| crystal | symmetry | theory | result |
|---|---|---|---|
| K$_{2}$PbNpCl$_{8}$ | P2/m | r2SCAN+rVV10 | b-axis electron effective mass 6.5 mₑ; m$_{e}$* along a 8.1 mₑ |
| Ra$_{2}$NpN$_{3}$ | Cmme | DFT-r2SCAN | effective mass of electrons along the crystallographic c axis 1.9 mₑ; m$_{e}$* along a 2.7 mₑ; b-axis electron effective mass 3.1 mₑ |